Crystal & Space group & Functional & Result \\
\hline
Sc4NiGe3 & Pmm2 & DFT (r2SCAN) & states at the Fermi level per eV per atom of its element (Sc 3d) 0.85; states at the Fermi level per eV per atom of its element (Ni 3d) 0.47; states at the Fermi level per eV per atom of its element (Ge 4s) 0.009; states at the Fermi level per eV per atom of its element (Ge 4p) 0.36 \\
BaSr$_{7}$CoFe$_{7}$O$_{24}$ & R3m & r²SCAN+U & quadrupole coupling size (Co) 194 MHz; highest NQR line (Co) 41.6 MHz \\